DFT results

1. LiMgPtAuSb$_{2}$ [Pmm2]: r2SCAN+rVV10 bulk modulus 86 GPa